DFT results

[r²SCAN + spin-orbit coupling] ordered Sr0.5Ca0.5ZrO3 in Cmmm, conduction electrons: Seebeck coefficient at 300 K (doping 1e+18 per cm³) = -489 μV/K, Seebeck coefficient at 300 K (doping 1e+19 per cm³) = -297 μV/K, Seebeck coefficient at 300 K (doping 1e+20 per cm³) = -134 μV/K, Seebeck coefficient at 300 K (doping 1e+21 per cm³) = -36 μV/K
[hybrid DFT (HSE06)] Ge8Te7Se in R3m: computed band gap with spin-orbit coupling = 0.53 eV
[vdW-DF-cx] calcite-type vanadium borate in R-3c: energy of formation = -2.41 eV/atom
[DFT (r2SCAN)] La2Rh4PtSb3 in P-4m2: states at the Fermi level per eV per atom of its element (La 5d) = 0.47, states at the Fermi level per eV per atom of its element (La 4f) = 0.10, states at the Fermi level per eV per atom of its element (Rh 4d) = 0.49, states at the Fermi level per eV per atom of its element (Pt 5d) = 0.45, states at the Fermi level per eV per atom of its element (Sb 5s) = 0.032, states at the Fermi level per eV per atom of its element (Sb 5p) = 0.42